At the DFT (r2SCAN) level, tetragonal Zr$_{4}$GaGe (P4/mcc) shows an energy above hull of 9 meV/atom, a cohesive energy of 5.58 eV/atom, a states at Fermi level of 0.74 per eV per atom, an unenhanced Sommerfeld coefficient of 10.50 mJ/(mol K²) and a density of 6.95 g/cm³.
According to DFT (r2SCAN), V2CoNi5 (Pbam) has an energy above hull of 52 meV/atom, a cohesive energy of 4.81 eV/atom, a states at Fermi level of 0.87 per eV per atom, an unenhanced Sommerfeld coefficient of 16.48 mJ/(mol K²) and a density of 8.61 g/cm³.
At the DFT (r2SCAN) level, Sr3Ga4Sn4 (Immm) shows an energy above hull of 87 meV/atom, a cohesive energy of 3.17 eV/atom, a states at Fermi level of 0.32 per eV per atom, an unenhanced Sommerfeld coefficient of 8.4 mJ/(mol K²), a density of 5.50 g/cm³ and a formation energy with spin-orbit coupling of -0.460 eV/atom.
According to DFT (r2SCAN), cubic Hf$_{2}$Mn (Fd$\bar{3}$m) has an energy above hull of 37 meV/atom, a cohesive energy of 5.38 eV/atom, a states at Fermi level of 0.71 per eV per atom, an unenhanced Sommerfeld coefficient of 4.98 mJ/(mol K²), a density of 11.91 g/cm³ and a formation energy with spin-orbit coupling of -0.064 eV/atom.
According to DFT (r2SCAN), tetragonal Hf$_{2}$PdH$_{2}$ (I4/mmm) has an energy above hull of 51 meV/atom, a cohesive energy of 4.85 eV/atom, a states at Fermi level of 0.71 per eV per atom, an unenhanced Sommerfeld coefficient of 8.35 mJ/(mol K²), a density of 12.4 g/cm³ and a formation energy with spin-orbit coupling of -0.554 eV/atom.
According to DFT (r2SCAN), monoclinic Y$_{2}$Co$_{2}$SnGeC (Cm) has an energy above hull of 41 meV/atom, a cohesive energy of 5.16 eV/atom, a states at Fermi level of 0.46 per eV per atom, an unenhanced Sommerfeld coefficient of 7.56 mJ/(mol K²), a density of 6.83 g/cm³ and a formation energy with spin-orbit coupling of -0.521 eV/atom.
According to DFT (r2SCAN), hexagonal Hf$_{2}$Ru$_{12}$P$_{7}$ (P$\bar{6}$) has an energy above hull of 0.0 meV/atom, a cohesive energy of 6.09 eV/atom, a states at Fermi level of 0.13 per eV per atom, an unenhanced Sommerfeld coefficient of 6.3 mJ/(mol K²), a density of 10.27 g/cm³ and a formation energy with spin-orbit coupling of -0.754 eV/atom.
According to DFT (r2SCAN), tetragonal Ca$_{2}$PdPt$_{4}$Ga$_{3}$ (P$\bar{4}$m2) has an energy above hull of 64 meV/atom, a cohesive energy of 4.83 eV/atom, a states at Fermi level of 0.46 per eV per atom, an unenhanced Sommerfeld coefficient of 10.8 mJ/(mol K²), a density of 10.54 g/cm³ and a formation energy with spin-orbit coupling of -0.853 eV/atom.